DFT results

Compound	Space group	Case	Functional	Result
SnGe₃Se₄	Pm	-	r2SCAN and r2SCAN+rVV10	highest polar longitudinal frequency 232 cm-1
SnTa₄C₂P	P6̄m2	-	r²SCAN	elastic constant (C11) 331 GPa; elastic constant (C12) 119 GPa; elastic constant (C13) 169 GPa; elastic constant (C33) 337 GPa; elastic constant (C44) 125 GPa
thallium copper hafnium sulfide (TlCuHfS₃)	Cmcm	-	HSE	computed least direct gap 1.76 eV
bismuth nickel indium oxide (BiNiIn₂O₆)	R3	-	r2SCAN+U	bulk modulus 156 GPa
mercury zinc selenide (HgZnSe₂)	R3m	-	r2SCAN+D3(BJ)-ATM	energy of formation -0.51 eV per atom
intermetallic Hf₂Bi	C2/m	-	r²SCAN	nearest neighbours (Hf–Bi) 3.02 Å; nearest neighbours (Hf–Hf) 3.04 Å
potassium silver arsenide (K₃Ag₃As₂)	R3̄m	-	HSE06 with spin–orbit coupling	undoped conductivity over relaxation time (900 K) 0.00042 ×10¹⁸ per Ω m s
Bi₂Y₄AsP	P2/m	-	r2SCAN+rVV10	resistivity times mean free path along worst axis 67.2 ×10⁻¹⁶ Ω m²
Al2GeSe	I-42d	-	r²SCAN	electronic permittivity 9.23; ionic permittivity 2.95; refractive index 3.04; birefringence 0.057; reflectance below the gap 0.255; electronic polarisability 16.6 Å³ per formula unit
Ca₃GeO (121)/silicon (110), coincidence cell 2	-	-	r2SCAN+rVV10 with HSE06 band edges	valence offset (film less substrate) 0.781 eV; conduction offset (film less substrate) 0.275 eV
barium yttrium niobium oxide (Ba₂YNbO₆)	I4/m	-	r²SCAN	strongest Raman line 795 cm-1; strongest Raman line percent of area 25; strongest Raman line efficiency 74 ×10⁻⁹ per cm per sr; total Raman efficiency 300 ×10⁻⁹ per cm per sr; mean electronic permittivity 4.44
Sn₂PO₄F	P2₁/c	no spin	r2SCAN+rVV10	energy of formation -2.08 eV per atom
indium gallium aluminum arsenide (In₂Ga₇AlAs₁₀)	P1	-	r2SCAN+rVV10	energy above competing phases 17 meV/atom
Si₂CN₄	Aea2	-3% biaxial strain in the (010) plane	DD-r2SCANH	computed band gap 7.24 eV
Zr2Cr4Al3C3	C2/c	-	r²SCAN	log moment slope with log volume 2.99; hydrostatic bulk modulus 150 GPa
SmNaP₄O₁₂	P2₁/c	-	r²SCAN	elastic constant (C11) 125 GPa; elastic constant (C12) 27.0 GPa; elastic constant (C13) 33.2 GPa; elastic constant (C22) 107 GPa; elastic constant (C23) 10.5 GPa; elastic constant (C33) 108 GPa
CaRh3B2	P6/mmm	-	r²SCAN	resistivity at 300 K (a) 11 μΩ cm; resistivity at 300 K (c) 7.1 μΩ cm
PaTeClO₆	Imma	-	r2SCAN shifted to the HSE06 gap	refractive index at long wavelengths 1.82; electronic permittivity 3.30; refractive index at 589 nm 1.86; birefringence at long wavelengths 0.116; birefringence at 589 nm 0.119; Abbe number 29
AlIn₃NP₃	Cm	+3.6% shear strain between [001] and [010]	r²SCAN	lowest optical phonon at the zone centre (negative if imaginary) 59.11 cm⁻¹
scandium aluminum nitride (Sc₂AlN₃)	Immm	at 4 GPa	PET-MAD-S 1.6 (machine-learned potential)	volume 10.2 Å³ per atom
intermetallic In₄Sn₂Bi	R3̄m	-	r²SCAN	electrons per atom (filled shells, Sn 5p) 2.2; band centre from the Fermi level (filled shells, Sn 5p) -3.18 eV; electrons per atom (filled shells, Bi 6s) 1.9; band centre from the Fermi level (filled shells, Bi 6s) -10.79 eV; electrons per atom (filled shells, Bi 6p) 3.0; band centre from the Fermi level (filled shells, Bi 6p) -2.91 eV
NbOF₃	Aem2	-	r2SCAN+rVV10	energy of formation -3.28 eV per atom
C₁₂H₁₀N₂O₅Pb	Cc	-	r2SCAN+rVV10	distance to the next valence band 0.00 eV
calcium aluminum antimonide (Ca₃AlSb₃)	Pnma	at 300 K	r2SCAN+rVV10	median speed (heat carriers along the best direction) 1.6 km/s; median lifetime (heat carriers along the best direction) 12 ps